formula	space group	system	method	result
Co$_3$In$_2$	R$\bar{3}$m, No. 166	(01$\bar{1}$2) surface	r2SCAN	surface energy 1.2 J/m^2
C$_{16}$H$_8$F$_6$	C2/c, No. 15	-	HSE06	computed band gap E$_g$ 4.1 eV